Simulation summary

[r2SCAN+rVV10] orthorhombic Ba3AlP3 (space group Pnma): elastic constant (C11) = 60.9 GPa, elastic constant (C12) = 27.3 GPa, elastic constant (C13) = 23.6 GPa, elastic constant (C22) = 76.6 GPa, elastic constant (C23) = 20.5 GPa, elastic constant (C33) = 63.1 GPa
[r2SCAN+rVV10] tetragonal BiCu3Se4 (space group I-42m) (remark: without scattering by electrons; metallic, and in good metals electrons carry most of the heat; the lattice part leaves out scattering by electrons, so may be too high): electronic thermal conductivity by Wiedemann Franz at 300 K (r2SCAN) = 11.00 W/(m K), lattice thermal conductivity along a at 300 K by the Boltzmann equation in r2SCAN = 2.42 W/(m K), lattice thermal conductivity along b at 300 K by the Boltzmann equation in r2SCAN = 2.42 W/(m K), lattice thermal conductivity along c at 300 K by the Boltzmann equation in r2SCAN = 1.69 W/(m K), mean lattice thermal conductivity with one isotope of each element at 300 K by the Boltzmann equation in r2SCAN = 2.19 W/(m K), lattice thermal conductivity in its best direction at 300 K by the Boltzmann equation in r2SCAN = 2.42 W/(m K)
[DFT-r2SCAN] rhombohedral CaPd2Au (space group R-3m): resistivity times mean free path along worst axis = 21.2 ×10⁻¹⁶ Ω m²
[DFT-r2SCAN] tetragonal MnCo3 (space group P4/mmm): density = 8.35 g/cm³, energy above competing phases = -12 meV/atom, cohesive energy = 4.48 eV/atom, states at Fermi level = 0.47 per eV per atom
[r2SCAN+rVV10] triclinic C10H6BrN3S (space group P-1): elastic constant (C45) = -0.8 GPa, elastic constant (C46) = 1.3 GPa, elastic constant (C56) = -2.6 GPa
[HSE06 with spin–orbit coupling] tetragonal YIr4B4 (space group P4_2/n): undoped carriers of each sign (300 K) = 3.4e+21 per cm³, undoped carriers of each sign (600 K) = 3.4e+21 per cm³, undoped carriers of each sign (900 K) = 3.4e+21 per cm³
[DFT-PBEsol] cubic Cs2CuInCl6 (space group Fm-3m): density of states within about 0.2 eV of the Fermi level = 0.184 states/eV per atom
[DFT (LDA)] B2 PdAl (space group Pm-3m), +1.6% biaxial strain in the (001) plane: density of states within about 0.2 eV of the Fermi level = 0.315 states/eV per atom, mean Fermi velocity = 10.40 10⁵ m/s